DFT results

r²SCAN predicts that LaNiO6Br (P312) (remark: not the ground state; doubtful: two programs disagree under PBEsol) has a total magnetic moment of 2.00 μB per formula unit.